Simulation summary

Compound, Space group, Method, Electronic density of states near the Fermi level (within about 0.2 eV) [states/eV per atom]
NiAs-type NiTe, P63/mmc, DFT-PBE, 0.609